Computed values

Q: What does r²SCAN give for VCoRu₂ (space group P4/mmm, tetragonal)?
A: The largest spin moment within a sphere is 1.34 μB.

Q: What does r2SCAN+rVV10 give for Pbcm TlF(001) on I-42d CuGaSe2(101)?
A: The work of separation is 0.445 J/m², the shortest distance across is 1.83 Å and the interface dipole is -0.955 eV.

Task: estimate the vdW-DF-cx result for YZrZnCd (space group I4/mmm).
Answer: volume 21 Å³/atom

Task: estimate the r2SCAN with HSE06's shift result for amorphous titanium silicon hafnium oxide (Ti₀.₅₉Si₀.₂₉Hf₀.₁₂O₂) (remark: a learned potential made the glass).
Answer: calculated Tauc gap 4.316 eV and refractive index at 633 nm 2.059

Q: What does r²SCAN give for Mg2Rh4AlGe (space group P4/mmm)?
A: The absorption of a small sphere in water (400 to 700 nm) is 18 μm²/μm³ and the absorption of a small sphere in water (700 to 1350 nm) is 5.8 μm²/μm³.

Task: estimate the r2SCAN+rVV10 shifted to the HSE06 gap result for PbAc₂S₄ (space group I4̄2d, tetragonal).
Answer: refractive index at 589 nm (across c) 2.93 and refractive index at 589 nm (along c) 2.88

Task: estimate the r²SCAN result for perovskite SrIrO₃ (space group Pnma, orthorhombic) (at 300 K).
Answer: cubic forces at classical thermal displacements percent of harmonic 19, four phonon percent of heat carrying phonons scattering 12 and tunnelling percent of conductivity 13

Task: estimate the r2SCAN+rVV10 with HSE06 band edges result for the 2D heterostructure MgI₂/WTeSe.
Answer: electron barrier from the lower sheet into the upper 1.39 eV

Q: What does HSE06 give for Sb(S) in antimony trisulfide (Sb₂S₃) (space group P1̄, triclinic) (site 2i at 0.28 0.43 0.61) (remark: further charges may be stable)?
A: The transition level above valence band (+3/+1) is 0.42 eV, the transition level below conduction band (+3/+1) is 2.02 eV, the transition level above valence band (+1/-1) is 1.32 eV and the transition level below conduction band (+1/-1) is 1.12 eV.

Q: What does r²SCAN give for MgAuIn₂ (space group Cmcm, orthorhombic)?
A: The width of hyperbolic range is 0.00 eV and the mean interband ε2 from 800 to 2500 nm is 46.

Q: What does r²SCAN give for In₂AlAs₂Sb (space group Cm, monoclinic) (remark: without LO-TO splitting)?
A: The top optical phonon is 341 cm-1.

Q: What does r2SCAN+rVV10 give for Y3SbSe2 (space group P-3m1)?
A: The calculated band gap with spin-orbit coupling is 0.00 eV.

Q: What does DD-RSH-CAM with spin-orbit coupling give for Cs₂BaCaH₆ (space group Fm3̄m, cubic)?
A: The calculated band gap is 5.1 eV.

Q: What does optPBE-vdW give for Mg4Ga2BiSbN8 (space group Pm)?
A: The energy of mixing from Mg2GaSbN4 and Mg2GaBiN4 in the Pmc21 structure is 1.577 meV/atom.

Q: What does r²SCAN give for Y8NiAg2 (space group C2/m)?
A: The states at the Fermi level per eV per atom of its element (Y 4d) is 0.82, the states at the Fermi level per eV per atom of its element (Ni 3d) is 0.41 and the states at the Fermi level per eV per atom of its element (Ag 4d) is 0.054.

Q: What does r2SCAN+rVV10 give for chlorofluoromethane (CH₂ClF) (space group P2₁, monoclinic)?
A: The energy above hull is 229 meV/atom, the cohesive energy is 3.61 eV/atom and the density is 1.81 g/cm³.